First-principles data

With SevenNet-l3i5 (machine-learned potential), we obtain for lithium barium orthosilicate (I$\bar{4}$2m, No. 121) a lowest optical phonon at the zone centre (negative if imaginary) of 129.4 cm⁻¹.